With r²SCAN, we obtain for NaAl(CO3)2 (R3, rhombohedral) a volumetric mass density of 2.74 g cm⁻³, an energy relative to competing phases of 30 meV/atom and a crystal binding energy relative to isolated atoms of 5.75 eV per atom.